{"compound": "LaAuO2", "space_group": "R-3m", "system": "at 8 GPa", "method": "r²SCAN", "relative volume change [%]": -6.427}
{"compound": "tetragonal YbFCl", "space_group": "P4/nmm", "method": "Hartree-Fock", "remark": "4f levels left out", "calculated minimum direct band gap [eV]": 15.00}
{"compound": "trigonal RbHgRhF6", "space_group": "P312", "method": "r²SCAN", "Rb 4p orbital occupancy per atom": 6.0, "VBM-referenced center of mass of the occupied Rb 4p partial DOS [eV]": -8.99, "Hg 5d orbital occupancy per atom": 9.9, "VBM-referenced center of mass of the occupied Hg 5d partial DOS [eV]": -5.34, "Rh 4d orbital occupancy per atom": 7.0, "VBM-referenced center of mass of the occupied Rh 4d partial DOS [eV]": -1.78}
{"compound": "Ir(111) on Sr-ended SrZrO3(010) (orthorhombic perovskite structure)", "method": "r2SCAN+rVV10 with HSE06 band edges", "n-type barrier height [eV]": 2.21}